Within r2SCAN+rVV10, cesium bismuth selenide (Cs3BiSe3) in P213 is found to have an E_form of -1.15 eV atom⁻¹.
Within rMS-RPBEl, strontium rhodium phosphide (Sr4Rh3P) in Pmm2 is found to have an E_form of -0.38 eV atom⁻¹.
AlB2N2P in P3m1 was studied in DFT (LDA), where its E_form equals -0.70 eV atom⁻¹.
Ba2Mg4Au2ZnCd in P4mm (2:2 superlattice) was studied in SevenNet-0 (machine-learned potential) (remark: doubtful: it relaxed to a cell whose proportions differ from the given one's by over 8%), where its E_form equals -0.42 eV atom⁻¹.
Within DFT-r2SCAN, rubidium gold hydride (RbAuH3) in I4/mmm is found to have an E_form of -0.24 eV atom⁻¹.
Within DFT-r2SCAN, the Ti-Re-Pd compound Ti3Re2Pd in P4/mmm is found to have an E_form of -0.56 eV atom⁻¹.
Within DFT-r2SCAN, calcium palladium copper silicide (CaPdCuSi2) in I-4m2 is found to have an E_form of -0.61 eV atom⁻¹.
CaHF in F-43m was studied in DFT-r2SCAN, where its E_form equals -2.44 eV atom⁻¹.
Within optB88-vdW, HfVCSi in Pmn21 (remark: doubtful: it includes the strain energy of another functional's geometry) is found to have an E_form of -0.40 eV atom⁻¹.
Within r2SCAN+U+rVV10, francium titanium chloride (Fr3TiCl6) in C2/c is found to have an E_form of -2.13 eV atom⁻¹.
Within DFT-r2SCAN, the Ta-Ir-Ga compound TaIr3Ga2 in P4/mmm is found to have an E_form of -0.58 eV atom⁻¹.
Within r2SCAN+rVV10, hafnium zirconium molybdenum telluride (HfZr2MoTe8) in C2/m is found to have an E_form of -0.75 eV atom⁻¹.
Within r2SCAN+rVV10, (SeBr3)(IBr2) in P-1 is found to have an E_form of -0.10 eV atom⁻¹.
the Zr-Ni-Rh-Al compound Zr3Ni2RhAl3 in P-62m was studied in DFT-r2SCAN, where its E_form equals -0.74 eV atom⁻¹.
Within r2SCAN+rVV10, CaHgGa2Br8 in R-3 is found to have an E_form of -1.15 eV atom⁻¹.
Hf5Fe4Ir in P4/mmm was studied in DFT-r2SCAN, where its E_form equals -0.32 eV atom⁻¹.
Within DFT-r2SCAN, MgIrRuNiC in Pmmm is found to have an E_form of -0.07 eV atom⁻¹.
Within DFT-r2SCAN, GaAlTiO5 in Pnma is found to have an E_form of -2.87 eV atom⁻¹.
YGe2TaO8 in I-4 was studied in r2SCAN+D3(BJ)-ATM, where its E_form equals -2.66 eV atom⁻¹.
Fe14AlGe in Cmmm was studied in DFT-r2SCAN, where its E_form equals -0.05 eV atom⁻¹.
Within DFT-r2SCAN, Ti26IrN27 in Fm-3m (no spin) is found to have an E_form of -1.82 eV atom⁻¹.
indium ruthenium oxide (In2RuO5) in P1 was studied in DFT-r2SCAN, where its E_form equals -1.52 eV atom⁻¹.
Li4PtGeO6 in C2 was studied in DFT-r2SCAN, where its E_form equals -1.83 eV atom⁻¹.
NaEuTl2 in Fm-3m was studied in DFT-r2SCAN, where its E_form equals -0.36 eV atom⁻¹.
LaYS2F2 in P4mm was studied in DFT-r2SCAN, where its E_form equals -3.37 eV atom⁻¹.
the Ti-Nb-Au compound TiNbAu in P4/nmm was studied in DFT (LDA) (remark: doubtful: it includes the strain energy of another functional's geometry), where its E_form equals -0.32 eV atom⁻¹.
the Pt-Cu-Ga-Al compound PtCuGaAl in F-43m was studied in DFT-HSE06, where its E_form equals -0.59 eV atom⁻¹.
Within DFT-r2SCAN, yttrium manganese nickel germanide (YMnNiGe2) in I-4m2 is found to have an E_form of -0.65 eV atom⁻¹.
Within DFT-r2SCAN, La2ThTaO6Cl3 in Pm is found to have an E_form of -3.49 eV atom⁻¹.
Within WC, ordered WSi0.5Ge0.5 in Cmmm (remark: doubtful: it includes the strain energy of another functional's geometry) is found to have an E_form of 0.30 eV atom⁻¹.
Within DFT-PBEsol, livingstonite HgSb4S8 is found to have an E_form of -0.26 eV atom⁻¹.
the Y-Ga-Al compound YGa4Al in Pmma was studied in DFT-r2SCAN, where its E_form equals -0.30 eV atom⁻¹.